Computed values

Calculations on a (210)-oriented La5Ir4Sn10 surface (P4/mbm, #127) (outermost layer Sn (out of LaSn2), subsurface LaIrSn (out of LaIr2Sn2), LaSn, LaSn (out of LaSn2) and Sn and, on the other side, outermost layer Sn (out of LaSn2), subsurface IrSn (out of LaIr2Sn2), LaSn, LaSn (out of LaSn2) and Sn) with r²SCAN yield an average surface energy of the two slab faces of 1.17 J/m² and a mean surface stress (f_xx + f_yy)/2 (tension positive) of 1.3 N/m. With r²SCAN + spin-orbit coupling, we obtain for p-type transport in lithium metahafnate (C2/c, #15) a S at carrier concentration 1e+18 cm⁻³ and T = 900 K of 846 μV/K, a S at carrier concentration 1e+19 cm⁻³ and T = 900 K of 648 μV/K, a S at carrier concentration 1e+20 cm⁻³ and T = 900 K of 451 μV/K and a S at carrier concentration 1e+21 cm⁻³ and T = 900 K of 262 μV/K. With r²SCAN+rVV10, we obtain for Co(0001) deposited on MgO(110) an interface distance d_int of 2.16 angstrom. Calculations on Be2Hg2STe3 (Pmm2) with PET-OMAD-S+D3(BJ) (machine-learned potential) (remark: without LO-TO splitting) yield a top zone-centre optical mode of 508 cm-1. Calculations on Mn3FeGe4 (R3) with r²SCAN yield a formation enthalpy of -0.02 eV atom⁻¹. With r²SCAN, we obtain for a neutral bismuth self-interstitial (Bi_i) in Sr8ZnBi5 (I-4, #82) (28-site supercell, all Δμ = 0 relative to the elemental phases) (remark: doubtful: a label or description may not fit the structure that was computed) a ΔE_f of -2.14 eV. Calculations on C16H10O10Zn2 (P-1, #2) with r²SCAN+rVV10 yield an E above hull of 158 meV per atom, a cohesive energy (E_coh) of 5.33 eV atom⁻¹ and a ρ of 2.25 g cm⁻³. With r²SCAN, we obtain for MgZr6N (P-1, #2) an elastic constant C24 of -16.5 GPa, an elastic constant C25 of -2.3 GPa, an elastic constant C26 of -8.8 GPa, an elastic constant C34 of -4.7 GPa, an elastic constant C35 of -1.7 GPa and an elastic constant C36 of 11.5 GPa. With r²SCAN, we obtain for CaAuGa (Imm2, #44) a volume-normalized absorption cross section of a small nanosphere in water (400–700 nm) of 20 μm²/μm³ and a volume-normalized absorption cross section of a small nanosphere in water (700–1350 nm) of 4.5 μm²/μm³. With r²SCAN, we obtain for Sc3VRu4 (P4/mmm, #123) a rigidity modulus of 78.0 GPa, a modulus of elasticity of 204 GPa, a Poisson's ratio ν of 0.31, a ρ of 7.91 g cm⁻³, a bulk modulus B of 176 GPa and a universal anisotropy index (5G_V/G_R + K_V/K_R − 6) of 0.41. With r²SCAN+U, we obtain for Ni5O8 (Imm2, #44) a rigidity modulus of 54.0 GPa, a modulus of elasticity of 145 GPa, a Poisson's ratio ν of 0.34, a ρ of 5.34 g cm⁻³, a bulk modulus B of 151 GPa and a universal anisotropy index (5G_V/G_R + K_V/K_R − 6) of 1.1. Calculations on tetraiodomethane (I-42m, #121) with N12-SX yield a calculated band gap E_g of 1.95 eV. With r²SCAN with HSE06's shift, we obtain for amorphous Si0.59Ge0.24Al0.17Ox (remark: a learned potential made the glass) a calculated Tauc gap of 5.730 eV and a RI at 633 nm of 1.529. With r²SCAN, we obtain for Li2Be2O3 (P43212) a net magnetic moment μ of 0.00 Bohr magnetons per atom. With PBEsol, we obtain for NaLiTe (F-43m, #216) a bulk modulus B_0 of 23 GPa. With r²SCAN+U, we obtain for Pb2MnTeO6 (Fm-3m, #225) an E above hull of 27 meV per atom, a ρ of 8.66 g cm⁻³ and a formation enthalpy with spin-orbit coupling of -1.404 eV atom⁻¹. Measurements on it find a density of 8.643 g/cm³ (cubic, single crystal, X-ray density). Calculations on Tl3Mg2VF9 (P-3m1, #164) with r²SCAN+U yield a magnesium electric field gradient (V_zz) of 0.033 ×10²¹ V/m², a η of the EFG at Mg of 0.00, a magnitude of the Mg quadrupole coupling constant of 0.158 MHz, a highest nuclear quadrupole resonance frequency of magnesium of 0.047 MHz, a vanadium electric field gradient (V_zz) of -0.089 ×10²¹ V/m² and a η of the EFG at V of 0.00. Calculations on MnFe3Si4 (R3, #146) with r²SCAN yield a d ln μ/d ln V of the magnetic moment μ of 1.04 and a bulk modulus B of 208 GPa. Calculations on ZrTiMn2Co2 (Imm2, #44) ((1,1) superlattice) with BLYP (remark: doubtful: it includes the strain energy of another functional's geometry) yield a formation enthalpy of -0.24 eV atom⁻¹. With mTASK, we obtain for a (100)-oriented Mg2HfO4 surface (C2/m, #12) (5.3-Å-thick slab) a surface ionization potential (IP) of 6.03 eV. Calculations on Rb2Ag2ZrSe4 (C222, #21) (pressure: 2 GPa) with PBEsol yield a strong-absorption edge at α = 10 × 10⁴ cm⁻¹ of 2.504 eV, a power reflection coefficient at 589 nm of 26.32 %, a real part of the complex refractive index at 589 nm of 3.100, an extinction coefficient k at 589 nm of 0.136, a real part of the complex refractive index at 193 nm of 2.143 and an extinction coefficient k at 193 nm of 1.409. With Boltzmann equation in r²SCAN, with Li's mass set to 63.5, we obtain for Li2ZnSiTe4 (I-42m, #121) (temperature: 300, mass of: Li, mass: 63.5) a relative coherence contribution to the lattice thermal conductivity at 300 K (BTE, r2SCAN, one element's mass changed) of 2.50 %, a r2SCAN BTE 4ph share of heat-carrying phonon scattering at T = 300 K with mass substitution on one element of 14.6 %, a phonon MFP at 50% κ_L accumulation at 300 K from the r2SCAN BTE with the atomic mass of one element modified of 54.6 nm, an a-axis lattice thermal conductivity κ_lat at 300 K with mass substitution on one element (r2SCAN, phonon BTE) of 4.09 W/(m K), a b-direction κ_ph at 300 K from the Peierls–Boltzmann equation at the r²SCAN level, with one element assigned a different atomic mass of 4.09 W/(m K) and a κ_ph ∥ c (300 K, phonon BTE, DFT-r2SCAN, modified mass for one element) of 2.08 W/(m K). Calculations on Sr3In9Sn2 (Immm) with r²SCAN yield a spectral reflectance R(λ) at 450 nm of 68 %, a spectral reflectance R(λ) at 550 nm of 64 %, a spectral reflectance R(λ) at 633 nm of 62 % and a spectral reflectance R(λ) at 650 nm of 63 %. Calculations on AgCdMnCl6 (P-31c, #163) with HSE06 yield a calculated spin-resolved band gap (one channel) of 4.56 eV.